DFT results

* rock-salt ScBi (Fm-3m): derived from the Boltzmann equation for a metal (on r²SCAN's electron-phonon coupling, with PBEsol's spin-orbit correction) weight resistivity due to phonon scattering (T = 300 K) 191.0 μΩ cm g/cm³